## TiNbC2(0001) (R-3m, no. 166), outermost layer a half-occupied layer of Ti, subsurface C
DFT-r2SCAN results
surface energy γ: 3.92 J/m^2

## Sn2GeSi9 (P3m1, no. 156)
rev-vdW-DF2 results
lowest zone-center optical phonon frequency (negative if imaginary): 37.89 1/cm

## Sr3Cr2MoO9(10-11) (P-3m1, no. 164), outermost layer a half-occupied layer of SrO, subsurface CrO2, SrO and MoO2, from the bulk band edges
r²SCAN+U results
surface ionization energy: 4.59 eV

## Ba2Mg2Ga (C2/c, no. 15)
DFT-r2SCAN results
minimum atomic pair distance r_min: 2.884 Å

## yttrium(III) fluoride (YF3) (Cmcm, no. 63), 300 K
DFT-r2SCAN results
median mean free path Λ of thermal energy carriers: 10 nm
median v_g of heat-carrying phonons: 3.1 km/s
median phonon lifetime (heat-carrying modes): 3.0 ps

## IrSiTe(010) (P21/c, no. 14), outermost layer Si, subsurface Te
DFT-r2SCAN results
surface energy γ: 1.44 J/m^2

## film of RbCl (110) on PbTe (110), fit 3
r²SCAN+rVV10 results
work of separation: 0.574 J/m^2
smallest cross-interface atomic separation: 3.32 Å
interfacial dipole energy: -1.11 eV

## calcium metavanadate (CaV2O6) (C2/m, no. 12), mobile holes (h⁺)
r²SCAN+SOC results
Seebeck coefficient at 600 K and a carrier concentration of 1e+18 cm⁻³: 818 μV/K
Seebeck coefficient at 600 K and a carrier concentration of 1e+19 cm⁻³: 619 μV/K
Seebeck coefficient at 600 K and a carrier concentration of 1e+20 cm⁻³: 421 μV/K
Seebeck coefficient at 600 K and a carrier concentration of 1e+21 cm⁻³: 223 μV/K

## La3Pd6Sn5 (Pmmn, no. 59)
DFT-r2SCAN results
Fermi-level DOS including spin-orbit effects: 0.48 per eV per atom

## Ba2CaC6O6N6 (R-3, no. 148)
DFT-r2SCAN results
total magnetic moment per atom: 0.00 μ_B/atom

## TlPbGeCl5 (C2/c, no. 15)
r²SCAN+rVV10 results
Ge NQCC (absolute value): 36.4 MHz
highest Ge NQR frequency: 5.96 MHz

## VW (P21/m, no. 11)
DFT-HSE06 results
calculated bandgap: 0.00 eV

## Na2InGaS4 (I-4, no. 82)
DFT-PBEsol results
calculated bandgap: 2.24 eV

## La2MgMoO6 (P-1, no. 2)
r²SCAN+U results
elastic constant C11: 230 GPa
elastic constant C12: 86.1 GPa
elastic constant C13: 126 GPa
elastic constant C22: 256 GPa
elastic constant C23: 111 GPa
elastic constant C33: 266 GPa

## ordered In0.25Ga0.75P (Pm-3m, no. 221)
PET-MAD-S 1.6 (machine-learned potential) results
formation energy from the elements: 0.00 eV/atom

## SrCaTa3NbSi8O28 (P1, no. 1)
DD-RSH-CAM with spin-orbit coupling results
calculated bandgap: 7.67 eV

## strontium trisulfide (SrS3) (Aea2, no. 41), mobile holes (h⁺)
HSE06+SOC results
(PF/τ)_max (300 K): 3.4 ×10¹⁰ W/(m K² s)
(PF/τ)_max (600 K): 9.4 ×10¹⁰ W/(m K² s)
(PF/τ)_max (900 K): 17 ×10¹⁰ W/(m K² s)

## double perovskite strontium aluminum tantalate
DFT-HSE06 results
electronic part of the relative permittivity (ε_el): 3.86
refr. index: 1.96
double refraction: 0.000
reflectivity below the band gap: 0.106
electronic contribution to the polarizability: 13.8 Å³ per formula unit

## SrPbSiS4 (P21/m, no. 11)
r²SCAN+rVV10 shifted to the HSE06 gap results
index of refraction for b-polarized light (589 nm): 2.53
index of refraction at 589 nm for light polarized 37° from the c-axis: 2.59
index of refraction at 18° to the a-axis for a wavelength of 589 nm: 2.62

## CaIr2Al9 (P6/mmm, no. 191)
optB86b-vdW results
electronic DOS in a window of about ±0.4 eV centered on the Fermi energy: 0.204 states/eV per atom

## Tl2PbHfS4 (C2/c, no. 15)
r²SCAN+rVV10 results
average on-site force constant of Tl: 29 N/m
average on-site force constant of Pb: 61 N/m
average on-site force constant of Hf: 155 N/m
average on-site force constant of S: 92 N/m

## La2Pd6GaB (Pmmn, no. 59)
DFT-r2SCAN results
La 5d partial density of states at the Fermi level per eV per La atom: 0.51
La 4f partial density of states at the Fermi level per eV per La atom: 0.064
Pd 4d partial density of states at the Fermi level per eV per Pd atom: 0.18
Ga 4s partial density of states at the Fermi level per eV per Ga atom: 0.019
Ga 4p partial density of states at the Fermi level per eV per Ga atom: 0.68
B 2p partial density of states at the Fermi level per eV per B atom: 0.50

## KBi2CuS4 (Cmc21)
DFT-r2SCAN results
electron effective mass for density of states calculations: 0.60 m0
effective density of states at the conduction band edge at 300 K: 1.2e+19 per cm³
energy distance from the lowest conduction band to the next: 0.00 eV
effective mass of holes: 1.3 m0
density of states effective mass of holes: 4.6 m0
N_v at 300 K: 2.5e+20 per cm³

## MgLu2SiO6 (R-3)
MACE-MPA-0 (machine-learned potential) results
modulus of rigidity (Hill average): 69.67 GPa
isotropic Young's modulus in the Voigt–Reuss–Hill (VRH) scheme: 172.8 GPa
elastic stiffness coefficient c11: 271.8 GPa
elastic stiffness coefficient c12: 88.96 GPa
elastic stiffness coefficient c13: 15.62 GPa
elastic stiffness coefficient c33: 229.9 GPa

## AuZn7 (Fm-3m, no. 225)
DFT-r2SCAN results
formation energy from the elements: -0.03 eV/atom

## KPtTeO6 (P312)
DFT-r2SCAN results
unscreened plasma frequency: 0.29 eV
RMS Fermi velocity: 0.79 ×10⁵ m/s
interconnect figure of merit ρλ: 500 ×10⁻¹⁶ Ω m²
lowest Drude plasma frequency: 0.11 eV
Drude plasma energy (maximum over directions): 0.35 eV
ρλ product along the best axis: 357 ×10⁻¹⁶ Ω m²

## Bi3AsSe6 (R3m), +1% biaxial strain in the (0001) plane
SevenNet-0+D3(BJ) (machine-learned potential) results
energy relative to the unstrained structure: 1.105 meV atom⁻¹
mean in-plane stress σ_∥ (positive = tensile): 0.654 GPa

## LaIr6Sn4 (P-6m2, no. 187)
DFT-r2SCAN results
density of electronic states at ε_F: 0.38 per eV per atom

## MgZn7In8P8S8 (P1), (001) surface
DFT-r2SCAN results
surface energy γ: 0.76 J/m^2

## chalcopyrite BeSiAs2 (I-42d, no. 122), beryllium-site chromium, growth conditions giving the lowest defect formation energy
r²SCAN with HSE06 band edges results
defect formation enthalpy with the Fermi energy at midgap: 1.50 eV

## Hf3NbZn8 (R3m, no. 160)
DFT-r2SCAN results
remark: metallic, and in good metals electrons carry most of the heat
ratio of bulk modulus to shear modulus: 1.73
speed of sound (longitudinal): 4.76 km/s
v_t: 2.72 km/s
average speed of sound: 3.02 km/s
θ_Debye: 359 K
minimum lattice contribution to the thermal conductivity: 0.90 W/mK

## Sc5Au2 (Ibam, no. 72)
DFT-r2SCAN results
unscreened plasma frequency: 1.12 eV
RMS Fermi velocity: 1.61 ×10⁵ m/s
interconnect figure of merit ρλ: 69.4 ×10⁻¹⁶ Ω m²
lowest Drude plasma frequency: 0.87 eV
Drude plasma energy (maximum over directions): 1.42 eV
ρλ product along the best axis: 46.3 ×10⁻¹⁶ Ω m²